r2SCAN predicts that Ca3GeO in Pnma has a volume of the unit cell (20 atoms) of 417.4 Å³ and a volume per atom of 20.87 Å³.